We ran r2SCAN+D3(BJ) on indium bismuth chloride (InBiCl6) (space group P312) and found that its volume of the conventional unit cell is 234.9 Å³, its number of atoms in the cell is 8 and its volume per atom is 29.36 Å³.
We ran DFT (r2SCAN) on NaMg5CdInO8 (space group P1) and found that its volume of the conventional unit cell (16 atoms) is 166.7 Å³.
We ran DFT (r2SCAN) on barium copper chromium sulfide (BaCuCrS3) (space group P2_1/m) and found that its volume of the conventional unit cell (12 atoms) is 246.2 Å³.
We ran DFT (r2SCAN) on ZrHgS2 (space group C2/c) and found that its volume of the conventional unit cell (16 atoms) is 432.3 Å³.
We ran DFT (r2SCAN) on Cd2SbCl (space group R-3m) and found that its volume of the conventional unit cell (hexagonal axes) is 321.4 Å³, its number of atoms in the cell is 12 and its volume per atom is 26.78 Å³.
We ran DFT (r2SCAN) on chromium silicide (CrSi2) (space group P4/mmm) (remark: not the ground state) and found that its volume of the conventional unit cell (3 atoms) is 40.64 Å³ and its volume per atom is 13.55 Å³.
We ran r2SCAN+rVV10 on intermetallic In4Ga (space group I4/m) and found that its volume of the conventional unit cell is 241.6 Å³ and its number of atoms in the cell is 10.
When scandium tungsten oxide (ScWO4) (space group I4_1/a) is calculated with DFT-PBEsol, the volume of the conventional unit cell is 257.8 Å³ and the number of formula units Z is 4.
We ran r2SCAN+rVV10 on cesium arsenide (Cs3As) (space group P6_3cm) and found that its volume of the conventional unit cell (24 atoms) is 1091 Å³.
When GaAl2Sb2As (space group P3m1) is calculated with DFT (r2SCAN), the volume of the conventional unit cell is 162.1 Å³ and the number of atoms in the cell is 6.
We ran DFT-PBEsol on cesium palladium selenide (Cs2PdSe8) (space group I4_1/acd) and found that its volume of the conventional unit cell is 2846 Å³ and its number of atoms in the cell is 88.
We ran DFT (r2SCAN) on intermetallic Zr3In4 (space group P4/mbm) and found that its volume of the conventional unit cell (Z = 2) is 333.3 Å³.
When barium gold nitride (Ba2AuN) (space group R-3m) is calculated with MACE-MPA-0 (machine-learned potential), the volume of the conventional unit cell (hexagonal axes) is 348.0 Å³, the number of atoms in the cell is 12 and the volume per atom is 29.00 Å³.
When LaTh2PS4 (space group Pna2_1) is calculated with r2SCAN+rVV10, the volume of the conventional unit cell is 754.9 Å³ and the number of formula units Z is 4.
When RbAgMgSe2 (space group Cmme) is calculated with r2SCAN+rVV10, the volume of the conventional unit cell (20 atoms) is 558.6 Å³.
We ran hybrid DFT (HSE06) on AlBN2 (space group Pc) and found that its volume of the conventional unit cell (8 atoms) is 71.50 Å³.
We ran DFT-PBEsol on Ca2BeN2 (space group I4/mmm) and found that its volume of the conventional unit cell (Z = 2) is 142.2 Å³.
When Cu2ZnHfS4 (space group P-42m) is calculated with PET-OMAD-S (machine-learned potential), the volume of the conventional unit cell is 153.6 Å³, the number of atoms in the cell is 8 and the volume per atom is 19.20 Å³.
When Mo2S3Se (space group Imm2) is calculated with GFN1-xTB (tight binding) (remark: doubtful: it relaxed to a cell whose proportions differ from the given one's by over 8%), the volume of the conventional unit cell is 443.0 Å³ and the number of formula units Z is 4.
When InAuSn (space group F-43m) is calculated with r2SCAN+rVV10, the volume of the conventional unit cell (12 atoms) is 287.7 Å³ and the volume per atom is 23.97 Å³.
When Ba6Si2HBr3 (space group C2/m) is calculated with r2SCAN+rVV10, the volume of the conventional unit cell (24 atoms) is 899.3 Å³.
When SrAlInSnO6 (space group R3) is calculated with DFT (r2SCAN), the volume of the conventional unit cell (hexagonal axes) is 432.9 Å³ and the number of atoms in the cell is 30.
We ran DFT (LDA) on Ni (space group Fm-3m) and found that its volume of the conventional unit cell is 40.13 Å³ and its number of atoms in the cell is 4.
We ran DFT-PBE on yttrium iron gallium germanide (YFeGa3Ge) (space group I4mm) and found that its volume of the conventional unit cell is 433.2 Å³, its number of formula units Z is 4 and its volume per atom is 18.05 Å³.
When intermetallic BaSrAg2Zn2 (space group P-3m1) is calculated with MS-B86bl, the volume of the conventional unit cell (6 atoms) is 168.1 Å³.
We ran DFT (r2SCAN) on Al3AsSb2 (space group Imm2) and found that its volume of the conventional unit cell (12 atoms) is 325.9 Å³.
We ran DFT (r2SCAN) on potassium platinum germanide (KPt4Ge2) (space group Cmmm) and found that its volume of the conventional unit cell is 256.1 Å³ and its number of atoms in the cell is 14.
We ran DFT-PBE on zirconium tungsten sulfide (ZrWS2) (space group Pmm2) and found that its volume of the conventional unit cell (4 atoms) is 64.13 Å³ and its volume per atom is 16.03 Å³.
When zinc-blende SnGe is calculated with AM05, the volume of the conventional unit cell (8 atoms) is 231.5 Å³.
We ran DFT-PBEsol on lithium ytterbium silicide (LiYbSi) (space group P-6m2) and found that its volume of the conventional unit cell (Z = 3) is 178.8 Å³.
We ran DFT (r2SCAN) on iron silicide (Fe9Si) (space group P6_3/mmc) and found that its volume of the conventional unit cell (Z = 2) is 235.4 Å³.
We ran DFT (r2SCAN) on BaAg6As2 (space group P4/mmm) and found that its volume of the conventional unit cell is 189.0 Å³ and its number of atoms in the cell is 9.